First-principles data

Mg6ZrS8 (space group Fm-3m), at 600 K by r²SCAN => cubic anharmonic force as a percentage of the harmonic force at classical thermal displacements 26, % of heat-carrying phonon scattering from 4ph processes 15, percentage contribution of tunneling to thermal conductivity 31
cubic FeLaBa$_2$O$_6$ (space group Fm-3m), 300 K by r2SCAN+U => cubic anharmonic force as a percentage of the harmonic force at classical thermal displacements 15, % of heat-carrying phonon scattering from 4ph processes 19, percentage contribution of tunneling to thermal conductivity 9
Dy2OS2 (space group Pnma), at 600 K by r²SCAN => cubic anharmonic force as a percentage of the harmonic force at classical thermal displacements 22, % of heat-carrying phonon scattering from 4ph processes 9, percentage contribution of tunneling to thermal conductivity 9
orthorhombic CDA (space group Fdd2), 300 K by r²SCAN => cubic anharmonic force as a percentage of the harmonic force at classical thermal displacements 18, % of heat-carrying phonon scattering from 4ph processes 26, percentage contribution of tunneling to thermal conductivity 52
Ba4NiSbO8 (space group Cmmm), at 300 K by r2SCAN+U => cubic anharmonic force as a percentage of the harmonic force at classical thermal displacements 17, % of heat-carrying phonon scattering from 4ph processes 5, percentage contribution of tunneling to thermal conductivity 5
defect chalcopyrite mercury gallium selenide, 600 K by r2SCAN+rVV10 => cubic anharmonic force as a percentage of the harmonic force at classical thermal displacements 28, % of heat-carrying phonon scattering from 4ph processes 25, percentage contribution of tunneling to thermal conductivity 10
trigonal Bi$_4$Y$_2$S$_9$ (space group P-3c1), 300 K by r2SCAN+rVV10 => cubic anharmonic force as a percentage of the harmonic force at classical thermal displacements 20, % of heat-carrying phonon scattering from 4ph processes 10, percentage contribution of tunneling to thermal conductivity 22
triclinic V$_3$NiO$_8$ (space group P1), 600 K by r2SCAN+U => cubic anharmonic force as a percentage of the harmonic force at classical thermal displacements 22, % of heat-carrying phonon scattering from 4ph processes 12, percentage contribution of tunneling to thermal conductivity 32
BiGaCr2S6 (space group P21/m), at 600 K by r²SCAN => cubic anharmonic force as a percentage of the harmonic force at classical thermal displacements 23, % of heat-carrying phonon scattering from 4ph processes 12, percentage contribution of tunneling to thermal conductivity 7
orthorhombic MgSrBaSbP (space group Cmc2$_1$), 600 K by r2SCAN+rVV10 => cubic anharmonic force as a percentage of the harmonic force at classical thermal displacements 26, % of heat-carrying phonon scattering from 4ph processes 9, percentage contribution of tunneling to thermal conductivity 8
hexagonal Ca$_7$H$_{12}$Cl$_2$ (space group P-6), 300 K by r²SCAN => cubic anharmonic force as a percentage of the harmonic force at classical thermal displacements 19, % of heat-carrying phonon scattering from 4ph processes 11, percentage contribution of tunneling to thermal conductivity 4
Ca2CdAs2 (space group Cmc21), at 300 K by r2SCAN+rVV10 => cubic anharmonic force as a percentage of the harmonic force at classical thermal displacements 19, % of heat-carrying phonon scattering from 4ph processes 5, percentage contribution of tunneling to thermal conductivity 8
hexagonal indium monosulfide (space group P6$_3$/mmc), 300 K by r2SCAN+rVV10 => cubic anharmonic force as a percentage of the harmonic force at classical thermal displacements 19, % of heat-carrying phonon scattering from 4ph processes 16, percentage contribution of tunneling to thermal conductivity 0.00